Calculated properties

r2SCAN+U gives orthorhombic Al₂GaFeMg₂O₈ (space group Imm2, no. 44) (temperature: 300) a Γ_4ph/Γ_total of heat-carrying phonons at 300 K (r2SCAN+U, BTE) of 2.3 % and a Λ_50 (r2SCAN+U phonon BTE, 300 K) of 108.6 nm.